- Ag₄BaO₃ in P4/mmm: r²SCAN cell volume V 1047 Å³, number of formula units Z 8, volume per atom 16.36 Å³
- VNbMoSi₆ in P2: rev-vdW-DF2 cell volume V (9 atoms) 124.0 Å³